Computed values

Compound, Symmetry, Method, Result
lead bismuth oxide PbBi2O6, P-31m, DFT-r2SCAN, unit cell volume 144.3 Å³; number of atoms in the cell 9
CdSSeZn, Pm, DFT-r2SCAN, unit cell volume 191.4 Å³; number of formula units Z 2; volume per atom 23.92 Å³